First-principles data

amorphous Bi52Al32Zr16 oxide / r²SCAN+rVV10 (remark: a learned potential made the glass) / dens. 6.775 g/cm3 / Young's modulus 73.654 GPa / mean coordination of the cations 5.096 / mean nearest-neighbour bond distance 2.119 Å / formation energy relative to the pure elements -2.317 eV per atom
Rh4IrCd2SiB2 [#127] / DFT-r2SCAN / crystallographic density Dx 11.25 g/cm3 / E_compound − E_competing phases 6 meV per atom / cohesive energy (E_coh) 5.26 eV per atom / electronic density of states at the Fermi level N(EF) 0.23 per eV per atom
CoFeC2N6H12S4 [#1] / r²SCAN+rVV10 / crystallographic density Dx 1.99 g/cm3 / E_compound − E_competing phases 30 meV per atom / cohesive energy (E_coh) 3.97 eV per atom
TcNiSi2 [#62] / DFT-r2SCAN / crystallographic density Dx 6.90 g/cm3 / E_compound − E_competing phases 30 meV per atom / cohesive energy (E_coh) 5.58 eV per atom / electronic density of states at the Fermi level N(EF) 0.32 per eV per atom